When barium zinc oxysulfide [Cmcm] is calculated with PBEsol, the volume of the unit cell (16 atoms) is 301.9 Å³.